Simulation summary

We ran r2SCAN+rVV10 with HSE06 band edges on Ba<sub>2</sub>P<sub>2</sub>S<sub>6</sub> [P2<sub>1</sub>/c, no. 14] and found that its n-type doping limit below the CBM is 0.96 eV. We ran r2SCAN with HSE06 band edges on monoclinic CaGe<sub>2</sub>O<sub>5</sub> and found that its n-type doping limit below the CBM is 0.23 eV.